{"formula": "Ba2ZrSnO6", "sg": "P4/mmm", "xc": "GGA-PBEsol", "unit cell volume (10 atoms) [Å³]": 144.3}
{"formula": "Os4Au5", "sg": "I4/mmm", "xc": "GGA-PBEsol", "unit cell volume (18 atoms) [Å³]": 282.0}
{"formula": "NbVN2", "sg": "P-6m2", "xc": "GGA-PBEsol", "unit cell volume [Å³]": 38.23, "number of atoms in the cell": 4}
{"formula": "FeCuAsI", "sg": "P4/nmm", "xc": "r2SCAN+rVV10", "unit cell volume [Å³]": 183.3, "number of formula units Z": 2}
{"formula": "YZnAl3", "sg": "I4mm", "xc": "r²SCAN", "unit cell volume [Å³]": 188.0, "number of formula units Z": 2}
{"formula": "Ti4CrMoN6", "sg": "C2/m", "xc": "MACE-MPA-0 (machine-learned potential)", "unit cell volume (Z = 2) [Å³]": 225.7}
{"formula": "Hf3In4", "sg": "P4/mbm", "xc": "PET-MAD-S 1.6 (machine-learned potential)", "unit cell volume [Å³]": 324.0, "number of atoms in the cell": 14}
{"formula": "Mn2FeSn", "sg": "F-43m", "xc": "r²SCAN", "unit cell volume (Z = 4) [Å³]": 239.7}